DFT results

Crystal & Space group & Functional & Result \\
\hline
intermetallic LiSn$_{3}$ & F$\bar{4}$3m, No. 216 & r2SCAN & mean linear thermal expansion at 300 K in the full quasi-harmonic approximation by r2SCAN 13.3 10⁻⁶/K; share of the positive part of the expansion at 300 K that modes with a negative Grüneisen parameter cancel, by r2SCAN 6 %; thermal pressure coefficient with every mode excited by r2SCAN 1.42 MPa/K \\
Na2Pd3In & R-3m & r2SCAN & mean linear thermal expansion at 300 K in the full quasi-harmonic approximation by r2SCAN 17.5 10⁻⁶/K; share of the positive part of the expansion at 300 K that modes with a negative Grüneisen parameter cancel, by r2SCAN 0.0 %; product of Young's modulus and the square of r2SCAN's mean linear expansion at 300 K 22.5 J/(m³ K²) \\